DFT results

| formula | space group | method | result |
|---|---|---|---|
| thallium cerium selenide Tl4CeSe4 | #12 | r2SCAN+rVV10 | mean Bader basin volume (Tl) 31.3 Å³; mean Bader basin volume (Ce) 19.7 Å³; mean Bader basin volume (Se) 32.1 Å³ |
| Sr2VS4 | P21/m | r2SCAN+rVV10 | mean Bader basin volume (Sr) 18.9 Å³; mean Bader basin volume (V) 10.0 Å³; mean Bader basin volume (S) 31.2 Å³ |
| barium lead tin chloride BaPbSn2Cl8 | #2 | r2SCAN+rVV10 | mean Bader basin volume (Ba) 28.2 Å³; mean Bader basin volume (Pb) 24.8 Å³; mean Bader basin volume (Sn) 25.6 Å³; mean Bader basin volume (Cl) 34.0 Å³ |
| hafnium cobalt silicide Hf4Co4Si7 | #139 | DFT-r2SCAN | mean Bader basin volume (Hf) 13.4 Å³; mean Bader basin volume (Co) 12.1 Å³; mean Bader basin volume (Si) 14.6 Å³ |
| Ce2Br2Cl3 | #12 | r2SCAN+U | mean Bader basin volume (Ce) 21.3 Å³; mean Bader basin volume (Br) 33.8 Å³; mean Bader basin volume (Cl) 26.9 Å³ |
| bismuth antimonide BiSb11 | #8 | r2SCAN+rVV10 | mean Bader basin volume (Bi) 31.8 Å³; mean Bader basin volume (Sb) 31.1 Å³ |
| C14H14MnN2O5S2 | C2/c | r2SCAN+rVV10 | mean Bader basin volume (N) 13.9 Å³; mean Bader basin volume (H) 5.4 Å³; mean Bader basin volume (Mn) 10.1 Å³; mean Bader basin volume (C) 9.6 Å³; mean Bader basin volume (O) 16.6 Å³; mean Bader basin volume (S) 25.0 Å³ |
| BiYOSe2 | #129 | r2SCAN+rVV10 | mean Bader basin volume (Y) 14.1 Å³; mean Bader basin volume (Bi) 23.8 Å³; mean Bader basin volume (O) 12.9 Å³; mean Bader basin volume (Se) 32.9 Å³ |
| Pd-Au-Zn compound PdAu6Zn | #139 | DFT-r2SCAN | mean Bader basin volume (Pd) 15.8 Å³; mean Bader basin volume (Au) 17.8 Å³; mean Bader basin volume (Zn) 11.2 Å³ |
| Zr4C2Te | #166 | DFT-r2SCAN | mean Bader basin volume (Zr) 16.5 Å³; mean Bader basin volume (C) 15.7 Å³; mean Bader basin volume (Te) 28.3 Å³ |
| thallium indium plutonium bromide Tl2InPuBr6 | #14 | r2SCAN+U | mean Bader basin volume (Tl) 33.6 Å³; mean Bader basin volume (In) 31.9 Å³; mean Bader basin volume (Pu) 21.5 Å³; mean Bader basin volume (Br) 40.8 Å³ |
| C7H7ClN2O3 | #15 | r2SCAN+rVV10 | mean Bader basin volume (C) 9.6 Å³; mean Bader basin volume (H) 4.0 Å³; mean Bader basin volume (O) 17.8 Å³; mean Bader basin volume (N) 13.6 Å³; mean Bader basin volume (Cl) 33.6 Å³ |